CrMn₃Ni₂ in Amm2, #38 | PBEsol | average DOS within approximately ±0.2 eV of the Fermi level 1.326 states/eV per atom
B₂Ir₂Pt in I4/mmm, #139 | r2SCAN | Ir 5d partial density of states at the Fermi level per eV per Ir atom 0.47 | Pt 5d partial density of states at the Fermi level per eV per Pt atom 0.56 | B 2p partial density of states at the Fermi level per eV per B atom 0.10